First-principles data

Crystal  Space group  Functional  Remark  Net moment [μB/formula unit]
Ru3Co  No. 25  DFT (PBEsol)  -  0.43
TaFe6Ga  P4/mmm  DFT (PBEsol)  another spin order may be lower  11.39
α-LiAlO2  R-3m  r2SCANh  -  0.00
Sm2SCl4  No. 15  DFT (PBE)  4f moments left out  0.00
Co7Al  No. 225  PBEsol+SOC  -  10.05
TiV2Ga  No. 131  DFT (r2SCAN)  -  0.00
MnNi2Zn  Fm-3m  PBEsol+SOC  -  4.35
PdAsSe  No. 198  DFT (r2SCAN)  -  0.00
MoWAl6  No. 12  revTPSS  -  0.05
ScGe3  No. 63  DFT (r2SCAN)  -  0.00
Ba3Ti2O7  No. 42  DFT (r2SCAN)  -  0.00
AcPd2Ga2  I4/mmm  DFT (r2SCAN)  -  0.00
HgIn2Se4  No. 121  DFT (r2SCAN)  -  0.00
CrB-type VB  Cmcm  DFT (r2SCAN)  -  0.00
GdAg3Al7  R-3c  PBE+U  another spin order may be lower  7.10
spinel LiTi2O4  Fd-3m  r2SCAN+U  -  0.48
Ta2V6Ru16ZnGe7  No. 225  DFT (r2SCAN)  the magnetic order is undecided  0.00
FeTi2Te3Se  No. 8  DFT (PBE)  another spin order may be lower  1.87
SrTiO3  No. 167  DFT (r2SCAN)  -  0.00
GdSn  No. 63  DFT (r2SCAN)  -  0.00
Mn5Ga  No. 65  DFT (r2SCAN)  doubtful; other calculations of this phase find no net moment  2.37
Co5In2Ni  R3m  WC  another spin order may be lower  8.22
Ac2PoO2  No. 139  r2SCAN+rVV10  -  0.00
CsPaF6  No. 67  DFT (r2SCAN)  -  0.00
Cu2CdP8  No. 15  r2SCAN+rVV10  -  0.00
NaMgMnBr5  No. 15  r2SCAN+U+rVV10  -  0.00
Ba3Cu2Ge7S18  No. 1  HSEsol  -  0.00
SrSnSeS  No. 119  vdW-DF3-opt2  -  0.00
PuIn3  No. 221  r2SCAN+SOC  not the ground state; doubtful  5.17
InVO4  No. 63  DFT (r2SCAN)  -  0.00
Na2CaTeBr2  No. 72  DFT (r2SCAN)  -  0.00
Er2Hf2O7 pyrochlore  -  DFT (r2SCAN)  4f moments left out  0.00